First-principles data

When BaCaCuTe3 (space group Cmcm) is calculated with r2SCAN+rVV10, the density of states at the Fermi level with spin-orbit coupling is 0.49 per eV per atom.
When the 4d core orbital of lutetium in Ba3Lu4O9 (space group R3) (reference: lutetium, in space group 194) is calculated with r2SCAN, the shift in binding energy is -1.71 eV, the initial-state core-level shift is -3.60 eV and the final-state screening contribution to the chemical shift is 1.89 eV.
When Ag5ZnIn (space group P4/mmm) is calculated with r2SCAN, the hyperbolic bandwidth is 0.00 eV and the interband ε2 averaged over 800–2500 nm is 19.
When C11H13N2O2PS (space group P-1) is calculated with r2SCAN+rVV10, the main component Vzz of the EFG tensor at P is -5.93 ×10²¹ V/m², the EFG asymmetry parameter η at the P site is 0.40, the main component Vzz of the EFG tensor at S is 17.1 ×10²¹ V/m², the EFG asymmetry parameter η at the S site is 0.29, the S NQCC (absolute value) is 28.6 MHz and the position of the highest-frequency peak in the sulfur NQR spectrum is 14.5 MHz.
We ran r2SCAN+U+rVV10 on KMnCrCl5 (space group C2/c) and found that its main component Vzz of the EFG tensor at K is 1.32 ×10²¹ V/m², its EFG asymmetry parameter η at the K site is 0.69, its K NQCC (absolute value) is 1.92 MHz, its position of the highest-frequency peak in the potassium NQR spectrum is 1.03 MHz, its main component Vzz of the EFG tensor at Mn is 2.53 ×10²¹ V/m² and its EFG asymmetry parameter η at the Mn site is 0.83.
We ran HSE06 on CuInIBr3 (space group P1) and found that its computed smallest direct gap is 2.55 eV, its computed SOC-corrected band gap is 2.44 eV and its computed spin-orbit-corrected direct band-gap energy is 2.44 eV.
We ran PBEsol on NaTaO3 (space group R3c) (remark: doubtful) and found that its conduction-band effective mass is 0.51 mₑ.
We ran r2SCAN+rVV10 on 121Sb Mössbauer spectroscopy of Tl3SmSb2Se6 (space group C2/m) and found that its δ(Sb) relative to InSb is -7.83 mm/s, its Mössbauer quadrupole coupling of antimony is 0.86 mm/s, its main component Vzz of the EFG tensor at Sb is -1.96 ×10²¹ V/m² and its EFG asymmetry parameter η at the Sb site is 0.20.